DFT results

With r2SCAN, we obtain for Ag₂O(SO₄) (#12) an average phonon frequency ⟨ω⟩ of 400 cm-1, a Debye characteristic temperature from the first moment of the phonon spectrum of 767 K, a widest gap in the phonon density of states of 296 cm-1, an energy of zero-point lattice vibrations of 74.3 meV atom⁻¹ and a specific heat cv at 298 K of 0.440 J g⁻¹ K⁻¹.

With HSE12s, we obtain for the (010) surface of Cs2TeO2F4 (C2/m) (6.3 Å film) a theoretical band gap of 5.61 eV.

With PET-OMat-S+D3(BJ) (machine-learned potential), we obtain for an ultrathin sheet of Al₂Te₅ (aluminum telluride) (#12) (1-layer slab) a cleaving energy of 0.32 J/m2.

Calculations on C₄H₄Li₂O₆ (#14) with r2SCAN+rVV10 shifted to the HSE06 gap yield a threshold energy for direct absorption of 1 per micrometer of 6.24 eV, a theoretical offset of the absorption onset above the band gap of 0.02 eV, a threshold energy for direct absorption of 10 per micrometer of 6.47 eV, a linear absorption coefficient (direct transitions, 589 nm) of 0.00 per μm and an ideal solar cell efficiency η (thickness L = 0.5 μm, direct absorption) of 0.0 %.

Calculations on the (10-17) surface of BiSiTe3 (R-3) (ending in Te over Te (out of SiTe), Si (out of SiTe), BiTe and Te) with r2SCAN+rVV10 yield a direction-averaged surface stress (tensile positive) of 0.2 N/m.

Calculations on Ba₃Fe₂Ge₄O₁₄ (#5) with r2SCAN+U yield a C44 of 50.1 GPa, a C55 of 47.7 GPa, a C66 of 30.3 GPa, a C15 of 6.5 GPa, a C25 of -21.7 GPa and a C35 of 3.0 GPa.

Calculations on Li₂YScTe₄ (lithium yttrium scandium telluride) (#10) with LDA (remark: doubtful) yield a CBM effective mass of 0.40 m₀.

Calculations on In₇AlAs₈ (indium aluminum arsenide) (#216) (at a temperature of 300 K) with r2SCAN+rVV10 yield a lattice component of thermal conductivity (κl) of 16 W/m-K, an isotopically pure lattice thermal conductivity of 16 W/m-K, a κ_lat (grain size 100 nm) of 5.3 W/m-K, a lattice contribution to the thermal diffusivity of 11 mm²/s, a volumetric specific heat at constant volume of 1.43 MJ/(m³ K) and an anharmonic phonon line width in % of frequency (heat-capacity-weighted average) of 0.81.

Calculations on NaCrSi₂O₆ (#15) with r2SCAN+U shifted to the HSE06 gap yield a long-wavelength refractive index of 1.72, an ε_inf of 2.96, a refractive index at a wavelength of 589 nm of 1.74, a long-wavelength birefringence of 0.016, a double refraction for 589 nm light of 0.017 and an Abbe no. of 53. In the lab, NaCrSi2O6 (C2/c) shows a refractive index of 1.756 (ureyite, at 589 nm, middle principal value).

Calculations on MgCd4S5 (I-4) with HSE06 yield a theoretical Eg (direct) of 2.59 eV.

With r2SCAN+rVV10, we obtain for SrCa(O₂)₂ (#5) a κph,a (300 K, r2SCAN BTE) of 5.95 W/m-K, a lattice contribution to the thermal conductivity along b at 300 K (Boltzmann transport, r2SCAN meta-GGA) of 5.36 W/m-K, a c-axis κ_lat at 300 K from first-principles Boltzmann transport (r²SCAN) of 5.09 W/m-K, a phonon mean free path at 50% cumulative lattice thermal conductivity at 300 K (BTE, r2SCAN) of 20.2 nm, an isotope-pure κph at T = 300 K, averaged over directions (BTE, r2SCAN) of 5.52 W/m-K and a 4ph scattering rate Γ_4ph normalised by the total rate for heat-carrying modes at 300 K (BTE with r2SCAN force constants) of 15.0 %.

Calculations on the Ni-Pt-Au compound Ni₂Pt₃Au (#123) with r2SCAN yield a normalized volume derivative of the magnetic moment, (V/M)(dM/dV) of 1.23 and a bulk modulus of 214 GPa.

Calculations on the (100) surface of Sc3GeN (P4/mbm) (12.2 Å film) with r2SCAN-L (remark: doubtful: it includes the strain energy of another functional's geometry) yield a surface energy per unit area of 1.35 J/m2.

With HSE06, we obtain for VMoPt8 (P4/m) a lowest optical-branch frequency at the BZ center (negative for an imaginary mode) of 77.73 cm-1.

Calculations on Sc₄GaTe₃ (scandium gallium telluride) (#13) with r2SCAN+rVV10 yield a G of 41 GPa and a Young's modulus (Y) of 101 GPa.

With PET-OMat-S (machine-learned potential), we obtain for the Pd-Ag-Ga compound PdAg₂Ga (#69) a GH of 21.03 GPa, an E_Hill of 58.95 GPa, a maximum zone-centre phonon frequency ω_max of the modelled cell of 190.7 cm-1, a Poisson's ratio from the Hill-averaged bulk and shear moduli of 0.402, an aggregate compressional wave velocity VP of 3.613 km/s and an aggregate shear-wave velocity VS of 1.465 km/s.

With r2SCAN+rVV10, we obtain for Fm3̄m Pt(110) grown on Pm3̄m HoMg(110), lattice match 2 an ideal work of separation of 5.00 J/m2, a shortest interfacial contact distance of 2.47 angstrom and a contact potential difference Φ(Pt) − Φ(HoMg) of 1.68 eV.

Calculations on Y6Sb3TeSe2 (C2/m) with r2SCAN+rVV10 yield an atomic volume of 27.5 Å³/atom.

Calculations on the NaNb0.25Ta0.75O3/Pb0.5Ba0.5TiO3 heterojunction, coherently strained to (001)-oriented Pb0.5Ba0.5TiO3 with a dielectric-dependent hybrid + SOC yield a VBO (NaNb0.25Ta0.75O3 − Pb0.5Ba0.5TiO3) of -0.959 eV, a theoretical band gap Eg of NaNb0.25Ta0.75O3 of 3.760 eV and a theoretical band gap Eg of Pb0.5Ba0.5TiO3 of 2.553 eV.

With r2SCAN, we obtain for Li₄TiOsO₆ (lithium titanium osmium oxide) (#5) a me* (DOS) of 11 m₀, an effective conduction band density of states (300 K) of 9.7e+20 cm⁻³, a ΔE to next CB (same spin) of 0.06 eV, an effective mass of holes of 5.0 m₀, a m*_DOS,h of 6.8 m₀ and a Nv at 300 K of 4.4e+20 cm⁻³.

Calculations on RhAuSb₆ (rhodium gold antimonide) (#12) with r2SCAN+rVV10 yield a ħω_p of 3.05 eV, a vF,rms of 4.41 ×10⁵ m/s, a ρλ of 25.4 ×10⁻¹⁶ Ω m², a lowest plasma frequency ωp of 2.79 eV, a maximum Drude plasma frequency of 3.38 eV and a ρ × λ (best axis) of 22.0 ×10⁻¹⁶ Ω m².

With r2SCAN+rVV10, we obtain for Nb₂S (niobium sulfide) (#129) an incompressibility of 101 GPa.

With r2SCAN, we obtain for the Ta-Cr compound Ta₁₂Cr (#166) a theoretical band gap in the presence of spin-orbit coupling of 0.00 eV.

Calculations on Lu on top of a-HfO₂ with r2SCAN with HSE06 band edges (remark: a learned potential made the glass; doubtful) yield a p-type SBH of 4.514 eV.